DFT results

calcium hafnium zirconium oxide Ca$_{3}$HfZrO$_{7}$ (I4mm, No. 107), in the Ca$_{3}$HfTiO$_{7}$ lattice | GW (G₀W₀@HSE06) | computed minimum direct band gap 5.933 eV